| formula | symmetry | method | average volume per atom [Å³/atom] |
|---|---|---|---|
| orthorhombic TiB2O5 | Amm2 | r2SCAN+rVV10 | 10.4 |